formula, symmetry, functional, ε2 at 3 eV excluding the intraband (Drude) term, ε2 at 5 eV excluding the intraband (Drude) term
tetragonal Ru2PdGa3, "P4/mmm, tetragonal", DFT (r2SCAN), 12, 6.6